With r2SCAN + spin-orbit coupling, we obtain for Li3NdSb2 (P-3m1, No. 164) (remark: The undoped crystal's own electrons and holes change the coefficient by 10 μV/K or more up to 10¹⁹ per cm³ at 300 K, up to 10²⁰ at 600 K and up to 10²⁰ at 900 K, and the second set's often at heavier doping and lower temperature too. Those values, of which some even have their sign reversed, hang on the overlap, and on giving electrons and holes the same relaxation time. r2SCAN can close a real gap. In the DFT code and without spin-orbit coupling, HSE06 gives these bands a gap of 0.07 eV) an a-axis electrical conductivity per relaxation time σ/τ of the undoped material at 300 K of 5.7 ×10¹⁸ per Ω m s, an a-axis electrical conductivity per relaxation time σ/τ of the undoped material at 600 K of 8.6 ×10¹⁸ per Ω m s, an a-axis electrical conductivity per relaxation time σ/τ of the undoped material at 900 K of 13 ×10¹⁸ per Ω m s, a relaxation-time-normalized electrical conductivity of the undoped crystal parallel to the c axis at 300 K of 10 ×10¹⁸ per Ω m s, a relaxation-time-normalized electrical conductivity of the undoped crystal parallel to the c axis at 600 K of 13 ×10¹⁸ per Ω m s and a relaxation-time-normalized electrical conductivity of the undoped crystal parallel to the c axis at 900 K of 16 ×10¹⁸ per Ω m s.

Calculations on Ge3Si13 (P1, No. 1) with r2SCAN + spin-orbit coupling (remark: The undoped crystal's own electrons and holes change the coefficient by 10 μV/K or more up to 10¹⁹ per cm³ at 900 K, and the second set's often at heavier doping and lower temperature too. Those values hang on the gap, and on giving electrons and holes the same relaxation time. r2SCAN usually makes a gap too narrow. HSE06 gives these bands a gap of 1.06 eV) yield a conductivity-to-relaxation-time ratio (undoped, most conductive direction, 600 K) of 0.011 ×10¹⁸ per Ω m s, a conductivity-to-relaxation-time ratio (undoped, most conductive direction, 900 K) of 0.21 ×10¹⁸ per Ω m s, a second-largest eigenvalue of the σ/τ tensor at zero doping and 600 K of 0.010 ×10¹⁸ per Ω m s, a second-largest eigenvalue of the σ/τ tensor at zero doping and 900 K of 0.20 ×10¹⁸ per Ω m s, a σ3/τ (undoped, 600 K) of 0.0097 ×10¹⁸ per Ω m s and a σ3/τ (undoped, 900 K) of 0.19 ×10¹⁸ per Ω m s.

With r2SCAN + spin-orbit coupling, we obtain for chalcopyrite CuInTe2 (remark: The undoped crystal's own electrons and holes change the coefficient by 10 μV/K or more up to 10¹⁸ per cm³ at 600 K and up to 10¹⁹ at 900 K, and the second set's often at heavier doping and lower temperature too. Those values, of which some even have their sign reversed, hang on the gap, and on giving electrons and holes the same relaxation time. r2SCAN usually makes a gap too narrow. HSE06 gives these bands a gap of 0.80 eV) an undoped electrical conductivity over relaxation time at 300 K of 0.0029 ×10¹⁸ per Ω m s, an undoped electrical conductivity over relaxation time at 600 K of 0.13 ×10¹⁸ per Ω m s and an undoped electrical conductivity over relaxation time at 900 K of 0.57 ×10¹⁸ per Ω m s.

Calculations on CuInHfS4 (Imma, No. 74) with r2SCAN + spin-orbit coupling (remark: The undoped crystal's own electrons and holes change the coefficient by 10 μV/K or more up to 10¹⁸ per cm³ at 600 K and up to 10¹⁹ at 900 K, and the second set's often at heavier doping and lower temperature too. Those values, of which some even have their sign reversed, hang on the gap, and on giving electrons and holes the same relaxation time. r2SCAN usually makes a gap too narrow. HSE06 gives these bands a gap of 1.29 eV) yield an undoped electrical conductivity over relaxation time at 300 K of 4e-05 ×10¹⁸ per Ω m s, an undoped electrical conductivity over relaxation time at 600 K of 0.027 ×10¹⁸ per Ω m s and an undoped electrical conductivity over relaxation time at 900 K of 0.31 ×10¹⁸ per Ω m s.

Calculations on Ag2SnSe2S (Cmc21, No. 36) with r2SCAN + spin-orbit coupling (remark: The undoped crystal's own electrons and holes change the coefficient by 10 μV/K or more up to 10¹⁸ per cm³ at 300 K, up to 10¹⁹ at 600 K and up to 10²⁰ at 900 K, and the second set's often at heavier doping and lower temperature too. Those values, of which some even have their sign reversed, hang on the gap, and on giving electrons and holes the same relaxation time. r2SCAN usually makes a gap too narrow. HSE06 gives these bands a gap of 0.80 eV) yield an a-axis electrical conductivity per relaxation time σ/τ of the undoped material at 300 K of 0.012 ×10¹⁸ per Ω m s, an a-axis electrical conductivity per relaxation time σ/τ of the undoped material at 600 K of 0.31 ×10¹⁸ per Ω m s, an a-axis electrical conductivity per relaxation time σ/τ of the undoped material at 900 K of 1.1 ×10¹⁸ per Ω m s, a ratio of b-axis electrical conductivity to relaxation time at 300 K without doping of 0.016 ×10¹⁸ per Ω m s, a ratio of b-axis electrical conductivity to relaxation time at 600 K without doping of 0.41 ×10¹⁸ per Ω m s and a ratio of b-axis electrical conductivity to relaxation time at 900 K without doping of 1.4 ×10¹⁸ per Ω m s.

Calculations on Sr2Bi3 (Pnna) with r2SCAN + spin-orbit coupling (remark: The undoped crystal's own electrons and holes change the coefficient by 10 μV/K or more up to 10²¹ per cm³ at 300 K, up to 10²¹ at 600 K and up to 10²¹ at 900 K, and the second set's often at heavier doping and lower temperature too. Those values, of which some even have their sign reversed, hang on the overlap, and on giving electrons and holes the same relaxation time. r2SCAN can close a real gap. HSE06 gives these bands no gap) yield a relaxation-time-normalized electrical conductivity of the undoped crystal parallel to the c axis at 300 K of 160 ×10¹⁸ per Ω m s, a relaxation-time-normalized electrical conductivity of the undoped crystal parallel to the c axis at 600 K of 160 ×10¹⁸ per Ω m s and a relaxation-time-normalized electrical conductivity of the undoped crystal parallel to the c axis at 900 K of 160 ×10¹⁸ per Ω m s.

Calculations on LuBiO2 (R-3m, No. 166) with r2SCAN + spin-orbit coupling (remark: The undoped crystal's own electrons and holes change the coefficient by 10 μV/K or more up to 10²¹ per cm³ at 300 K, up to 10²¹ at 600 K and up to 10²¹ at 900 K, and the second set's often at heavier doping and lower temperature too. Those values, of which some even have their sign reversed, hang on the overlap, and on giving electrons and holes the same relaxation time. r2SCAN can close a real gap. HSE06 gives these bands no gap) yield an undoped electrical conductivity over relaxation time at 300 K of 550 ×10¹⁸ per Ω m s, an undoped electrical conductivity over relaxation time at 600 K of 540 ×10¹⁸ per Ω m s and an undoped electrical conductivity over relaxation time at 900 K of 540 ×10¹⁸ per Ω m s.

With HSE06 + spin-orbit coupling, we obtain for Li2MgSi (P-43m) an undoped electrical conductivity over relaxation time at 300 K of 0.00059 ×10¹⁸ per Ω m s, an undoped electrical conductivity over relaxation time at 600 K of 0.17 ×10¹⁸ per Ω m s and an undoped electrical conductivity over relaxation time at 900 K of 1.4 ×10¹⁸ per Ω m s.

Calculations on GeAs2Se4 (R-3m, No. 166) with HSE06 + spin-orbit coupling yield an undoped electrical conductivity over relaxation time at 600 K of 0.0074 ×10¹⁸ per Ω m s and an undoped electrical conductivity over relaxation time at 900 K of 0.17 ×10¹⁸ per Ω m s.

Calculations on Y2CdGe2 (P4/mbm) with r2SCAN + spin-orbit coupling (remark: The undoped crystal's own electrons and holes change the coefficient by 10 μV/K or more up to 10²¹ per cm³ at 300 K, up to 10²¹ at 600 K and up to 10²¹ at 900 K, and the second set's often at heavier doping and lower temperature too. Those values, of which some even have their sign reversed, hang on the overlap, and on giving electrons and holes the same relaxation time. r2SCAN can close a real gap. HSE06 gives these bands no gap) yield an a-axis electrical conductivity per relaxation time σ/τ of the undoped material at 300 K of 140 ×10¹⁸ per Ω m s, an a-axis electrical conductivity per relaxation time σ/τ of the undoped material at 600 K of 140 ×10¹⁸ per Ω m s, an a-axis electrical conductivity per relaxation time σ/τ of the undoped material at 900 K of 150 ×10¹⁸ per Ω m s, a relaxation-time-normalized electrical conductivity of the undoped crystal parallel to the c axis at 300 K of 220 ×10¹⁸ per Ω m s, a relaxation-time-normalized electrical conductivity of the undoped crystal parallel to the c axis at 600 K of 220 ×10¹⁸ per Ω m s and a relaxation-time-normalized electrical conductivity of the undoped crystal parallel to the c axis at 900 K of 220 ×10¹⁸ per Ω m s.

With r2SCAN + spin-orbit coupling, we obtain for PbO2 (C2/m, No. 12) (remark: The undoped crystal's own electrons and holes change the coefficient by 10 μV/K or more up to 10¹⁹ per cm³ at 300 K, up to 10²⁰ at 600 K and up to 10²¹ at 900 K, and the second set's often at heavier doping and lower temperature too. Those values, of which some even have their sign reversed, hang on the gap, and on giving electrons and holes the same relaxation time. r2SCAN usually makes a gap too narrow. HSE06 gives these bands a gap of 0.77 eV) a σ3/τ (undoped, 300 K) of 0.28 ×10¹⁸ per Ω m s, a σ3/τ (undoped, 600 K) of 1.9 ×10¹⁸ per Ω m s and a σ3/τ (undoped, 900 K) of 4.6 ×10¹⁸ per Ω m s.

Calculations on Ir4Si5 (P21/m, No. 11) with HSE06 + spin-orbit coupling yield a conductivity-to-relaxation-time ratio (undoped, most conductive direction, 300 K) of 590 ×10¹⁸ per Ω m s, a conductivity-to-relaxation-time ratio (undoped, most conductive direction, 600 K) of 590 ×10¹⁸ per Ω m s, a conductivity-to-relaxation-time ratio (undoped, most conductive direction, 900 K) of 590 ×10¹⁸ per Ω m s, a second-largest eigenvalue of the σ/τ tensor at zero doping and 300 K of 170 ×10¹⁸ per Ω m s, a second-largest eigenvalue of the σ/τ tensor at zero doping and 600 K of 170 ×10¹⁸ per Ω m s and a second-largest eigenvalue of the σ/τ tensor at zero doping and 900 K of 170 ×10¹⁸ per Ω m s.

With r2SCAN + spin-orbit coupling, we obtain for ZrTi2Ni4As4 (Pm, No. 6) (remark: The undoped crystal's own electrons and holes change the coefficient by 10 μV/K or more up to 10²¹ per cm³ at 300 K, up to 10²¹ at 600 K and up to 10²¹ at 900 K, and the second set's often at heavier doping and lower temperature too. Those values, of which some even have their sign reversed, hang on the overlap, and on giving electrons and holes the same relaxation time. r2SCAN can close a real gap. HSE06 gives these bands no gap) an undoped electrical conductivity over relaxation time at 300 K of 18 ×10¹⁸ per Ω m s, an undoped electrical conductivity over relaxation time at 600 K of 22 ×10¹⁸ per Ω m s and an undoped electrical conductivity over relaxation time at 900 K of 26 ×10¹⁸ per Ω m s.

With HSE06 + spin-orbit coupling, we obtain for marcasite-type FeP2 (Pnnm, No. 58) an undoped electrical conductivity over relaxation time at 900 K of 0.0011 ×10¹⁸ per Ω m s.

With r2SCAN + spin-orbit coupling, we obtain for Tl2CS3 (C2/c) a conductivity-to-relaxation-time ratio (undoped, most conductive direction, 900 K) of 0.00090 ×10¹⁸ per Ω m s, a second-largest eigenvalue of the σ/τ tensor at zero doping and 900 K of 0.00085 ×10¹⁸ per Ω m s and a σ3/τ (undoped, 900 K) of 0.00054 ×10¹⁸ per Ω m s.

With HSE06 + spin-orbit coupling, we obtain for AuSb2S2 (P21/m, No. 11) a conductivity-to-relaxation-time ratio (undoped, most conductive direction, 300 K) of 330 ×10¹⁸ per Ω m s, a conductivity-to-relaxation-time ratio (undoped, most conductive direction, 600 K) of 330 ×10¹⁸ per Ω m s, a conductivity-to-relaxation-time ratio (undoped, most conductive direction, 900 K) of 330 ×10¹⁸ per Ω m s, a second-largest eigenvalue of the σ/τ tensor at zero doping and 300 K of 61 ×10¹⁸ per Ω m s, a second-largest eigenvalue of the σ/τ tensor at zero doping and 600 K of 61 ×10¹⁸ per Ω m s and a second-largest eigenvalue of the σ/τ tensor at zero doping and 900 K of 61 ×10¹⁸ per Ω m s.

With r2SCAN + spin-orbit coupling, we obtain for BaCaTe2 (R-3m, No. 166) an a-axis electrical conductivity per relaxation time σ/τ of the undoped material at 900 K of 0.00046 ×10¹⁸ per Ω m s and a relaxation-time-normalized electrical conductivity of the undoped crystal parallel to the c axis at 900 K of 0.00047 ×10¹⁸ per Ω m s.

Calculations on ZnMoN2 (P63mc, No. 186) with r2SCAN + spin-orbit coupling (remark: The undoped crystal's own electrons and holes change the coefficient by 10 μV/K or more up to 10¹⁹ per cm³ at 300 K, up to 10²⁰ at 600 K and up to 10²⁰ at 900 K, and the second set's often at heavier doping and lower temperature too. Those values, of which some even have their sign reversed, hang on the gap, and on giving electrons and holes the same relaxation time. r2SCAN usually makes a gap too narrow. HSE06 gives these bands a gap of 0.53 eV) yield an a-axis electrical conductivity per relaxation time σ/τ of the undoped material at 300 K of 0.51 ×10¹⁸ per Ω m s, an a-axis electrical conductivity per relaxation time σ/τ of the undoped material at 600 K of 2.5 ×10¹⁸ per Ω m s, an a-axis electrical conductivity per relaxation time σ/τ of the undoped material at 900 K of 5.4 ×10¹⁸ per Ω m s, a relaxation-time-normalized electrical conductivity of the undoped crystal parallel to the c axis at 300 K of 0.86 ×10¹⁸ per Ω m s, a relaxation-time-normalized electrical conductivity of the undoped crystal parallel to the c axis at 600 K of 4.1 ×10¹⁸ per Ω m s and a relaxation-time-normalized electrical conductivity of the undoped crystal parallel to the c axis at 900 K of 9.1 ×10¹⁸ per Ω m s.

Calculations on CuGaO2 (Pna21) with r2SCAN + spin-orbit coupling (remark: The undoped crystal's own electrons and holes change the coefficient by 10 μV/K or more up to 10²⁰ per cm³ at 600 K and up to 10²¹ at 900 K, and the second set's often at heavier doping and lower temperature too. Those values, of which some even have their sign reversed, hang on the gap, and on giving electrons and holes the same relaxation time. r2SCAN usually makes a gap too narrow. HSE06 gives these bands a gap of 1.53 eV; The holes are so heavy that they may hop rather than move in bands, which the calculation assumes) yield a relaxation-time-normalized electrical conductivity of the undoped crystal parallel to the c axis at 300 K of 0.00025 ×10¹⁸ per Ω m s, a relaxation-time-normalized electrical conductivity of the undoped crystal parallel to the c axis at 600 K of 0.11 ×10¹⁸ per Ω m s and a relaxation-time-normalized electrical conductivity of the undoped crystal parallel to the c axis at 900 K of 0.98 ×10¹⁸ per Ω m s.

Calculations on MgHgSe2 (Pmn21, No. 31) with r2SCAN + spin-orbit coupling (remark: The undoped crystal's own electrons and holes change the coefficient by 10 μV/K or more up to 10¹⁸ per cm³ at 900 K, and the second set's often at heavier doping and lower temperature too. Those values hang on the gap, and on giving electrons and holes the same relaxation time. r2SCAN usually makes a gap too narrow. HSE06 gives these bands a gap of 1.31 eV) yield an a-axis electrical conductivity per relaxation time σ/τ of the undoped material at 600 K of 0.0014 ×10¹⁸ per Ω m s, an a-axis electrical conductivity per relaxation time σ/τ of the undoped material at 900 K of 0.038 ×10¹⁸ per Ω m s, a ratio of b-axis electrical conductivity to relaxation time at 600 K without doping of 0.00074 ×10¹⁸ per Ω m s, a ratio of b-axis electrical conductivity to relaxation time at 900 K without doping of 0.022 ×10¹⁸ per Ω m s, a relaxation-time-normalized electrical conductivity of the undoped crystal parallel to the c axis at 600 K of 0.00077 ×10¹⁸ per Ω m s and a relaxation-time-normalized electrical conductivity of the undoped crystal parallel to the c axis at 900 K of 0.023 ×10¹⁸ per Ω m s.

Calculations on Ta2PdSe2S4 (C2/m) with r2SCAN + spin-orbit coupling (remark: The undoped crystal's own electrons and holes change the coefficient by 10 μV/K or more up to 10²⁰ per cm³ at 300 K, up to 10²⁰ at 600 K and up to 10²¹ at 900 K, and the second set's often at heavier doping and lower temperature too. Those values, of which some even have their sign reversed, hang on the overlap, and on giving electrons and holes the same relaxation time. r2SCAN can close a real gap. HSE06 gives these bands no gap) yield a conductivity-to-relaxation-time ratio (undoped, most conductive direction, 300 K) of 180 ×10¹⁸ per Ω m s, a conductivity-to-relaxation-time ratio (undoped, most conductive direction, 600 K) of 190 ×10¹⁸ per Ω m s, a conductivity-to-relaxation-time ratio (undoped, most conductive direction, 900 K) of 190 ×10¹⁸ per Ω m s, a second-largest eigenvalue of the σ/τ tensor at zero doping and 300 K of 22 ×10¹⁸ per Ω m s, a second-largest eigenvalue of the σ/τ tensor at zero doping and 600 K of 22 ×10¹⁸ per Ω m s and a second-largest eigenvalue of the σ/τ tensor at zero doping and 900 K of 21 ×10¹⁸ per Ω m s.

With HSE06 + spin-orbit coupling, we obtain for BiInTe2 (R3m, No. 160) an a-axis electrical conductivity per relaxation time σ/τ of the undoped material at 600 K of 9.4 ×10¹⁸ per Ω m s, an a-axis electrical conductivity per relaxation time σ/τ of the undoped material at 900 K of 16 ×10¹⁸ per Ω m s, a relaxation-time-normalized electrical conductivity of the undoped crystal parallel to the c axis at 300 K of 9.2 ×10¹⁸ per Ω m s, a relaxation-time-normalized electrical conductivity of the undoped crystal parallel to the c axis at 600 K of 15 ×10¹⁸ per Ω m s and a relaxation-time-normalized electrical conductivity of the undoped crystal parallel to the c axis at 900 K of 26 ×10¹⁸ per Ω m s.

Calculations on Sb8Te9 (R-3m, No. 166) with HSE06 + spin-orbit coupling yield an a-axis electrical conductivity per relaxation time σ/τ of the undoped material at 300 K of 3.1 ×10¹⁸ per Ω m s, an a-axis electrical conductivity per relaxation time σ/τ of the undoped material at 600 K of 5.4 ×10¹⁸ per Ω m s and an a-axis electrical conductivity per relaxation time σ/τ of the undoped material at 900 K of 7.9 ×10¹⁸ per Ω m s.

Calculations on SrTeS2 (C2/c) with HSE06 + spin-orbit coupling yield a conductivity-to-relaxation-time ratio (undoped, most conductive direction, 900 K) of 0.0037 ×10¹⁸ per Ω m s, a second-largest eigenvalue of the σ/τ tensor at zero doping and 900 K of 0.0036 ×10¹⁸ per Ω m s and a σ3/τ (undoped, 900 K) of 0.00044 ×10¹⁸ per Ω m s.